First-principles data

compound & symmetry & functional & cell volume [Å³] & number of atoms in the cell & volume per atom [Å³] \\
\hline
cubic O8TcZn6 & Fm-3m, no. 225 & r²SCAN & 628.8 & 60 & 10.48 \\